Calculated properties

We ran r2SCAN+rVV10 on amorphous Sn78Zn17Hf5 oxide (remark: a learned potential made the glass) and found that its density ρ is 6.678 g cm⁻³, its E is 122.214 GPa, its mean cation coordination number is 5.731, its avg. bond length is 2.063 Å and its energy of formation ΔE_f is -1.826 eV/atom.
When hole-type charge carriers in pyrostilpnite Ag3SbS3 is calculated with r2SCAN + SOC, the peak τ-scaled power factor σS²/τ at 300 K is 15 ×10¹⁰ W/(m K² s), the peak τ-scaled power factor σS²/τ at 600 K is 21 ×10¹⁰ W/(m K² s) and the peak τ-scaled power factor σS²/τ at 900 K is 24 ×10¹⁰ W/(m K² s).
We ran r2SCAN+rVV10 on BaYAgSe3 (space group Cmcm) (at 300 K) and found that its median phonon MFP for thermal transport is 22 nm, its median group velocity of heat-carrying phonons is 1.9 km/s and its τ_median of heat-conducting phonons is 12 ps.
When Ga2Al3N3P2 (space group No. 160) is calculated with HSE06, the volume per atom is 14.2 Å3/atom.
When the silver indium aluminum selenide AgIn4AlSe8 (space group No. 111) (at T = 600 K) is calculated with r2SCAN+rVV10, the median velocity of phonons carrying heat along the worst-conducting direction is 1.3 km/s and the median lifetime of heat-carrying phonons along the direction of lowest thermal conductivity is 27 ps.
When CdTe(110) grown on AlInAs2(112) [zincblende (110)] is calculated with r2SCAN+rVV10, the W_sep is 0.458 J/m^2, the shortest film–substrate distance is 2.62 Å and the interfacial dipole energy is -0.0838 eV.
When CaFeP2O7 (space group No. 2) is calculated with r2SCAN+U, the distance to the convex hull is 16 meV/atom and the density ρ is 3.31 g cm⁻³.
When the zinc manganese sulfide ZnMn2S4 (space group No. 227) is calculated with r2SCAN, the S-site field-gradient asymmetry parameter is 0.00, the unsigned quadrupole coupling constant (QCC) of S is 2.90 MHz and the max. NQR freq. (S) is 1.45 MHz.